First-principles data

Hf3As2Se9 (space group P31m, No. 157) (carriers: electrons) was studied in HSE06 with spin-orbit coupling where it matters, over all directions, where its effective mass of electrons equals 0.51 m0.
La2Cu3AuAl4 (space group P-4m2, No. 115) was studied in r²SCAN, where its shear elastic modulus equals 40.2 GPa, its E equals 105 GPa, its Poisson ratio equals 0.31, its mass per unit volume equals 6.69 g/cm³, its B equals 91.4 GPa and its universal elastic anisotropy index equals 0.55.
HfPd4Au (space group F-43m, No. 216) was studied in PBEsol+DMFT, where its calculated electronic band gap equals 0.00 eV.
Within r2SCAN+U, CaV2O5 (space group Pmmn, No. 59) (at 600 kelvin) is found to have an upper cut-off frequency enclosing 50% of the integrated spectral thermal conductivity κ(ω) of 105 cm-1 and an upper cut-off frequency enclosing 90% of the integrated spectral thermal conductivity κ(ω) of 553 cm-1.
Within r2SCAN + SOC, KAcSiS4 (space group P2_1/m, No. 11) is found to have a valence-band spin splitting of 0.00 meV, a valence-band spin-splitting strength αv of 0.00 eV Å, a CB spin splitting of 0.00 meV and a coefficient α of the linear-in-k spin splitting in the conduction band of 0.00 eV Å.
Within optPBE-vdW, NaScAg2Cl6 (space group R3, No. 146) (pressurized to 3 GPa) (remark: doubtful) is found to have an effective mass of electrons of 2.45 m0.
A 2D sheet of VPt3S4Se4 (space group Pm, No. 6) (2-layer) was studied in r2SCAN+D3(BJ), where its energy of cleavage equals 0.50 J m-2.
Within r2SCAN's bands with HSE06's correction to the gap (without spin-orbit coupling), DyCu3S3 (space group R-3, No. 148) (temperature: 300, doping: 20) (remark: 4f levels left out) is found to have a calculated band gap of the band structure used (negative for band overlap) of 2.19 eV.
Within r2SCAN with HSE06 band edges, the Zn_In defect in AgMg2InS4 (space group I-42m, No. 121) (remark: further charges may be stable) is found to have a transition level (+/-) above Ev of 0.58 eV and a transition level (+/-) below Ec of 2.24 eV.
Within r2SCAN+rVV10, La10Sb3Te3 (space group P-62m, No. 189) is found to have a 5d-projected local density of states at the Fermi level per eV per lanthanum atom of 0.90, a 4f-projected local density of states at the Fermi level per eV per lanthanum atom of 0.091, a 5s-projected local density of states at the Fermi level per eV per antimony atom of 0.005, a 5p-projected local density of states at the Fermi level per eV per antimony atom of 0.080, a 5s-projected local density of states at the Fermi level per eV per tellurium atom of 0.005 and a 5p-projected local density of states at the Fermi level per eV per tellurium atom of 0.059.
Y3Ir2PtIn3 (space group P-62m) was studied in r²SCAN, where its number of electrons in occupied 4d states per Y atom equals 2.0, its occupied Y 4d band centre relative to EF equals -2.58 eV, its number of electrons in occupied 5d states per Ir atom equals 8.2, its occupied Ir 5d band centre relative to EF equals -2.34 eV, its number of electrons in occupied 5d states per Pt atom equals 9.0 and its occupied Pt 5d band centre relative to EF equals -3.52 eV.
Within r²SCAN, PrRu2Si2 (space group I4/mmm, No. 139) is found to have an ε2^inter(3 eV) of 11 and an ε2^inter(5 eV) of 10.
C4H14CaN2O7 (space group P-1, No. 2) was studied in r2SCAN+rVV10, where its shear elastic modulus equals 7.0 GPa, its E equals 18.5 GPa, its Poisson ratio equals 0.32, its mass per unit volume equals 1.62 g/cm³, its B equals 15.2 GPa and its universal elastic anisotropy index equals 2.4.
Within GGA-PBEsol, Ba2GeTe3 (space group P-3m1, No. 164) is found to have a hole effective mass (harmonic mean over directions) of 1.018 m0, a Voigt–Reuss–Hill shear modulus of 20.39 GPa, a Hill Young's modulus EH of 51.81 GPa, a single-crystal elastic constant C11 of 61.45 GPa and a single-crystal elastic constant C12 of 17.07 GPa.
Cu2GaAlS4 (space group I-4) was studied in r²SCAN, where its shear elastic modulus equals 39 GPa and its E equals 101 GPa.
TlScSe2 (space group R-3m, No. 166) was studied in r2SCAN + SOC (remark: The undoped crystal's own electrons and holes change the coefficient by 10 μV/K or more up to 10¹⁸ per cm³ at 900 K, and the second set's often at heavier doping and lower temperature too. Those values hang on the gap, and on giving electrons and holes the same relaxation time. r2SCAN usually makes a gap too narrow. HSE06 gives these bands a gap of 0.88 eV), where its intrinsic thermopower at 600 K with a scattering rate proportional to the density of states equals 595 μV/K and its intrinsic thermopower at 900 K with a scattering rate proportional to the density of states equals 392 μV/K.
The C_N defect in orthorhombic ZnGeN2 (site at 0.1 0.14 0.39, multiplicity 4, Wyckoff letter a) was studied in HSE06, where its acceptor level (0/-) above Ev equals 1.27 eV and its acceptor level (0/-) below Ec equals 1.98 eV.
Within r2SCAN+rVV10, C10H16O5 (space group P-1, No. 2) is found to have an effective hole mass along a direction 4 degrees from the crystallographic b axis of 3.8 m0, a hole effective mass at 20 degrees from the direction perpendicular to the bc plane of 23 m0 and an effective mass of holes at 18° to the ab-plane normal of 30 m0.
RuSn (space group Pm-3m, No. 221) was studied in r²SCAN, where its calculated electronic band gap equals 0.00 eV.
LaRhAsO (space group P4/nmm, No. 129) was studied in r²SCAN, where its EFG Vzz (As) equals -4.00 ×10²¹ V/m², its arsenic electric field gradient (EFG) asymmetry parameter equals 0.00, its magnitude of the As quadrupole coupling constant equals 30.1 MHz, its highest-frequency As NQR line equals 15.0 MHz, its EFG Vzz (O) equals 0.86 ×10²¹ V/m² and its oxygen electric field gradient (EFG) asymmetry parameter equals 0.00.
B2S2O9 (space group C2, No. 5) (at 600 kelvin) was studied in r2SCAN+rVV10, where its lattice thermal conductivity (κl) along [100] equals 7.9 W/(m·K).
Within r2SCAN+rVV10 with HSE06 band edges, R-3m YOF(0001) on P63/m Sr3GaN3(0001) is found to have a barrier height for holes going from YOF to Sr3GaN3 of -3.34 eV and a barrier height for electrons going from Sr3GaN3 to YOF of 1.90 eV.
BaPt2Si (space group P6_3/mmc, No. 194) was studied in MACE-MPA-0 (machine-learned potential), where its Voigt–Reuss–Hill shear modulus equals 28.95 GPa, its Hill Young's modulus EH equals 77.34 GPa, its single-crystal elastic constant C11 equals 140.9 GPa, its single-crystal elastic constant C12 equals 85.27 GPa, its single-crystal elastic constant C13 equals 44.12 GPa and its single-crystal elastic constant C33 equals 102.5 GPa.
Fe5O8 (space group C2/m, No. 12) was studied in HSE06, where its calculated electronic band gap equals 1.54 eV.
RbZnSeH (space group R-3m, No. 166) was studied in PET-OMAD-S (machine-learned potential), where its enthalpy of formation equals -0.62 eV per atom.
The V_S defect in AgCuAl2S4 (space group I-42m, No. 121) (Δμ at the growth limit of lowest defect ΔHf) was studied in r2SCAN with HSE06 band edges, where its E_f(q = +2, EF = E_VBM) equals 1.41 eV, its E_f(q = 0, EF = E_VBM) equals 2.10 eV, its E_f(q = -1, EF = E_VBM) equals 3.84 eV and its E_f(q = -2, EF = E_VBM) equals 6.36 eV.
Within PET-MAD-S 1.6 (machine-learned potential), La2HfRh4Si3 (space group P-4m2, No. 115) (remark: without LO-TO splitting) is found to have a highest optical phonon frequency at Γ of 335 cm-1.
Within r²SCAN, Nb6Mo5Fe (space group Immm) is found to have a K0 of 209 GPa.
Within r2SCAN+rVV10 and r2SCAN, α-V2O5 (space group Pmmn, No. 59) is found to have a strongest IR peak position of 500 cm-1, a maximum IR mode intensity of 4129 km/mol, a total integrated IR intensity of 12111 km/mol and a maximum polar-mode LO frequency ωLO of 1104 cm-1.
Within HSE06, the H_i defect in In2MoO4(TeO3)2 (space group P2_1/c, No. 14) is found to have a donor level (+/0) above Ev of 2.57 eV and a donor level (+/0) below Ec of 1.35 eV.
Within r2SCAN shifted to the HSE06 gap, Ba2ZnMoN4 (space group Pmmn, No. 59) is found to have a n (E ∥ a, λ = 589 nm) of 2.61, a RI at 589 nm (along b) of 2.89 and a n (E ∥ c, λ = 589 nm) of 2.54.
Within r²SCAN, CsMgH3 (space group R-3m, No. 166) is found to have an electron polaron coupling constant α of 1.26, a polaronic binding energy of a conduction electron of 136 meV, a polaronic electron mass of 0.51 m0, a Fröhlich electron-phonon coupling parameter for holes of 2.38 and a h⁺ polaron binding energy of 260 meV.